Simulation summary

Calculations on Pr7Pt3 (space group P63mc) with DFT (r2SCAN) yield a cell volume (20 atoms) of 593.2 Å³.